Computed values

Compound; Theory; Interface energy [J/m²]
Nb3Ge contact to SiGe (110); r2SCAN meta-GGA; 0.47
Pd2Ge contact to GaSb (001); r2SCAN meta-GGA; 0.552
Y5Sn3 contact to GaN (000-1); r2SCAN meta-GGA; 0.61
Dy contact to InAs (001); r2SCAN meta-GGA; -3.32
TaSi2 contact to CdSe (000-1); r2SCAN meta-GGA; 1.57
V3Si contact to Cd2SeTe (110); r2SCAN meta-GGA; 0.96
TiSi2 on Ga2AsP(001); r2SCAN meta-GGA; 1.10
RuO2 contact to ZnO (0001); r2SCAN meta-GGA; 1.68
PtCoO2 contact to diamond (110); r2SCAN meta-GGA; 3.17
Sc5Pb3 contact to 6H-SiC (000-1); r2SCAN meta-GGA; 1.09
Ti5Si3 on Si(111), with segregated Ge; r2SCAN meta-GGA; 0.99
TiCu2Al on GaAs(110); r2SCAN meta-GGA; 1.00
Mg2Cu on c-BN(001); r2SCAN meta-GGA; 3.83
Ni2B on Ga2AsP(001); r2SCAN meta-GGA; 1.22
Re2P contact to InGaP2 (001); r2SCAN meta-GGA; 1.30
Hf5Ge3 contact to Si (110); r2SCAN meta-GGA; 0.646